InAlTe3 (Cc, #9), at 600 K; r²SCAN+rVV10; Λ_median of heat-carrying phonons: 31 nm; κ-weighted median phonon speed: 1.6 km/s; median heat-carrier lifetime: 18 ps
CaB2C6 (Fmm2, #42), at 600 K; DFT (r2SCAN); Λ_median of heat-carrying phonons: 14 nm; κ-weighted median phonon speed: 9.8 km/s; median heat-carrier lifetime: 1.3 ps
MoN (molybdenum mononitride) (P63/mmc, #194), at 600 K; DFT (r2SCAN); Λ_median of heat-carrying phonons: 13 nm; κ-weighted median phonon speed: 3.4 km/s; median heat-carrier lifetime: 4.0 ps
LaAu2O4 (C2/c, #15), at 300 K; DFT (r2SCAN); Λ_median of heat-carrying phonons: 47 nm; κ-weighted median phonon speed: 2.1 km/s; median heat-carrier lifetime: 21 ps
body-centered cubic elemental tantalum, at 600 K; DFT (r2SCAN); Λ_median of heat-carrying phonons: 35 nm; κ-weighted median phonon speed: 2.1 km/s; median heat-carrier lifetime: 11 ps
InAlSeS2 (Cmc21), at 600 K; r²SCAN+rVV10; Λ_median of heat-carrying phonons: 32 nm; κ-weighted median phonon speed: 2.2 km/s; median heat-carrier lifetime: 13 ps
In2MoO6 (P42/mnm, #136), at 600 K; DFT (r2SCAN); Λ_median of heat-carrying phonons: 8.4 nm; κ-weighted median phonon speed: 3.2 km/s; median heat-carrier lifetime: 2.1 ps
omeiite (OsAs2) (Pnnm), at 300 K; DFT (r2SCAN); Λ_median of heat-carrying phonons: 61 nm; κ-weighted median phonon speed: 2.8 km/s; median heat-carrier lifetime: 22 ps
Cs2Sn(IO3)6 (R-3, #148), at 300 K; DFT (r2SCAN); Λ_median of heat-carrying phonons: 16 nm; κ-weighted median phonon speed: 1.8 km/s; median heat-carrier lifetime: 9.2 ps
Mg3TeO6 (magnesium orthotellurate) (R3, #146), at 300 K; DFT (r2SCAN); Λ_median of heat-carrying phonons: 51 nm; κ-weighted median phonon speed: 4.1 km/s; median heat-carrier lifetime: 12 ps
Pt3CrO8 (P63mc), at 300 K; DFT (r2SCAN); Λ_median of heat-carrying phonons: 170 nm; κ-weighted median phonon speed: 2.8 km/s; median heat-carrier lifetime: 56 ps
SmScO3 (samarium scandium oxide) (Pnma, #62), at 300 K; DFT (r2SCAN); Λ_median of heat-carrying phonons: 64 nm; κ-weighted median phonon speed: 3.2 km/s; median heat-carrier lifetime: 16 ps
Ca4TaN4 (P-1, #2), at 600 K; DFT (r2SCAN); Λ_median of heat-carrying phonons: 17 nm; κ-weighted median phonon speed: 3.4 km/s; median heat-carrier lifetime: 5.0 ps
Ag3Mg2PtO6 (C2/m, #12), at 600 K; DFT (r2SCAN); Λ_median of heat-carrying phonons: 46 nm; κ-weighted median phonon speed: 2.9 km/s; median heat-carrier lifetime: 16 ps
Mg2Al2Se5 (P-3m1, #164), at 300 K; r²SCAN+rVV10; Λ_median of heat-carrying phonons: 29 nm; κ-weighted median phonon speed: 2.3 km/s; median heat-carrier lifetime: 12 ps
CaSO3 (calcium sulphite) (P21/c, #14), at 300 K; DFT (r2SCAN); Λ_median of heat-carrying phonons: 12 nm; κ-weighted median phonon speed: 3.1 km/s; median heat-carrier lifetime: 4.0 ps
GaSnAsO6 (P-31c), at 600 K; DFT (r2SCAN); Λ_median of heat-carrying phonons: 39 nm; κ-weighted median phonon speed: 3.9 km/s; median heat-carrier lifetime: 9.0 ps
AgCuSc2O4 (P-6m2, #187), at 600 K; DFT (r2SCAN); Λ_median of heat-carrying phonons: 18 nm; κ-weighted median phonon speed: 3.9 km/s; median heat-carrier lifetime: 4.3 ps
GdScBr6 (C2), at 300 K; r²SCAN+rVV10; Λ_median of heat-carrying phonons: 13 nm; κ-weighted median phonon speed: 1.2 km/s; median heat-carrier lifetime: 9.4 ps
luzonite-type InGa3P4 (P-43m, #215), at 600 K; DFT (r2SCAN); Λ_median of heat-carrying phonons: 240 nm; κ-weighted median phonon speed: 2.9 km/s; median heat-carrier lifetime: 88 ps
La3O3S (R-3, #148), at 600 K; DFT (r2SCAN); Λ_median of heat-carrying phonons: 38 nm; κ-weighted median phonon speed: 2.6 km/s; median heat-carrier lifetime: 13 ps
Ho3ScO6 (R-3, #148), at 600 K; DFT (r2SCAN); Λ_median of heat-carrying phonons: 58 nm; κ-weighted median phonon speed: 2.9 km/s; median heat-carrier lifetime: 17 ps
alpha-BeCl2 (Ibam), at 300 K; r²SCAN+rVV10; Λ_median of heat-carrying phonons: 8.8 nm; κ-weighted median phonon speed: 4.2 km/s; median heat-carrier lifetime: 2.6 ps
CuAlF6 (R-3, #148), at 600 K; DFT (r2SCAN); Λ_median of heat-carrying phonons: 13 nm; κ-weighted median phonon speed: 3.7 km/s; median heat-carrier lifetime: 3.2 ps